Calculated properties

SiAlOxNy glass (Si:Al = 67:33, O:N = 62:38) was studied in r²SCAN with HSE06's shift (remark: a learned potential made the glass), where its theoretical band gap energy by the Tauc method equals 5.36 eV and its n (λ = 633 nm) equals 1.739.

BaCa(SO4)2 (P-3m1) was studied in r²SCAN, where its energy above the convex hull equals 37 meV/atom, its cohesive energy Ec equals 5.11 eV/atom and its crystallographic density Dx equals 3.21 g cm⁻³.

A two-dimensional crystal of Cl1 Cu1 Se2 (P21/c, #14) (2 layers) was studied in r²SCAN+D3(BJ)-ATM, where its electron effective mass m* equals 1.13 m₀.

rhombohedral GeTe (+1.5% shear strain between [0001] and [1-100]) was studied in HISS+SOC, where its lowest zone-center optical phonon frequency (negative if imaginary) equals 120.1 cm-1.

Within r²SCAN+rVV10, B2 C1 S1 (R3m, #160) is found to have an atomic volume of 11.0 Å3/atom.

Within r²SCAN+rVV10, C20H13NO2 (P21, #4) is found to have a nitrogen electric field gradient (Vzz) of -7.77 ×10²¹ V/m², an EFG asymmetry parameter η at the N site of 0.24, a magnitude of e²qQ/h at the N site of 3.84 MHz and a frequency of the uppermost N NQR line of 3.11 MHz.

H1 Rb1 Sn1 (P21/m, #11) was studied in r²SCAN+rVV10, where its exfoliation energy equals 20.9 meV Å⁻², its E_exfoliation equals 90 meV/atom and its monolayer ionization potential equals 2.45 eV.

Within rVV10, C14H18Ag2Cl4N2 (C2/m) (remark: doubtful) is found to have an electron effective mass m* of 1.11 m₀.

Within r²SCAN, Al2 Cu5 Mg1 (P4/mmm, #123) is found to have a bulk resistivity times mean free path along the axis where the product is largest of 9.76 ×10⁻¹⁶ Ω m².

Within r²SCAN+rVV10, Rb2KCeCl8 (P-1) is found to have a Nv at 300 K of 3.6e+20 per cm³, a VB1–VB2 splitting in the spin channel of the VBM of 0.59 eV and a splitting between the highest spin-up and highest spin-down valence states of 0.45 eV.

Within HSE06, the O 1s level in calcite-type FeBO3 is found to have an electron binding energy with the valence band edge Ev taken as zero of 527.37 eV.

Mo2 S4 Se2 W1 (P3m1, #156) was studied in r²SCAN+rVV10, where its W 5d PDOS per atom integrated over occupied states equals 5.0, its centre of gravity of the occupied W 5d states with respect to the top of the valence band equals -2.96 eV, its Mo 4d PDOS per atom integrated over occupied states equals 5.1, its centre of gravity of the occupied Mo 4d states with respect to the top of the valence band equals -3.81 eV, its Se 4p PDOS per atom integrated over occupied states equals 4.2 and its centre of gravity of the occupied Se 4p states with respect to the top of the valence band equals -3.49 eV.

Within r²SCAN+rVV10, As2 Ba2 Ca2 O1 (I4/mmm, #139) (at 600 K) is found to have a median vg (heat carriers, highest-κ direction) of 1.9 km/s and a median τph (heat carriers, highest-κ direction) of 4.9 ps.

La1 S3 Sc1 (Pnma, #62) (at 600 K) was studied in r²SCAN, where its frequency at which the normalised accumulated lattice thermal conductivity reaches 50% equals 60 cm-1 and its frequency at which the normalised accumulated lattice thermal conductivity reaches 90% equals 253 cm-1.

F6 Mg1 Ni1 Zn1 (P-31c, #163) was studied in r²SCAN+U and HSE06, where its static relative permittivity equals 5.8.

Within r²SCAN, Ge64 Y1 (P-43m, #215) is found to have a bulk modulus K of 62 GPa.

Within r²SCAN, SrPt2GaGe (P4/nmm) is found to have an Im ε_inter at ħω = 3 eV of 6.6 and an Im ε_inter at ħω = 5 eV of 5.1.

Within r²SCAN, Pt3 Si4 Ta1 Y2 (P-4m2, #115) is found to have an Im ε_inter at ħω = 0.5 eV of 23, an Im ε_inter at ħω = 0.75 eV of 28, an Im ε_inter at ħω = 1 eV of 33, an Im ε_inter at ħω = 1.25 eV of 27, an Im ε_inter at ħω = 1.5 eV of 26 and an Im ε_inter at ħω = 2 eV of 21.

Within r²SCAN, Nb5 Pd1 (Cmmm, #65) is found to have a ΔEf of -0.10 eV/atom.

Ag1 Mo1 O6 P1 (P21/c, #14) was studied in r²SCAN, where its density of states effective mass for electrons equals 7.2 m₀, its effective density of states for electrons at T = 300 K equals 4.9e+20 per cm³, its E_CB2 − E_CB1 equals 0.00 eV, its hole mass equals 6.8 m₀, its DOS effective mass m*_DOS (holes) equals 7.6 m₀ and its Nv at 300 K equals 5.2e+20 per cm³.

Within r²SCAN and r²SCAN+rVV10, C6H12Cl2GeSe2 (Cmc21, #36) is found to have a highest polar longitudinal optical phonon frequency of 3107 cm-1.

Within r²SCANh, ordered CdSn0.5Ge0.5As0.125P1.875 (P1, #1) is found to have an atomic volume of 24.0 Å3/atom.

Within GGA-PBEsol, the (100) Ca1 Co2 P2 surface (I4/mmm, #139) (7.6 Å film) is found to have a theoretical band gap of 0.00 eV.

An iridium dopant on a zirconium site in O2 Zr1 (P42/nmc, #137) was studied in HSE06, where its zero-phonon transition energy for hole capture by the q = -1 defect equals 3.24 eV, its relaxation energy E_rel (hole capture, initial charge -1) equals 0.88 eV, its average phonon energy ⟨ħω⟩ for hole trapping at a defect of charge -1 equals 77 meV, its classical activation energy for non-radiative capture of a hole by the defect with charge -1 equals 1.59 eV, its PL peak position for radiative hole capture by the -1 charge state equals 2.36 eV and its emission FWHM at 300 K for hole capture in charge state -1 equals 0.64 eV.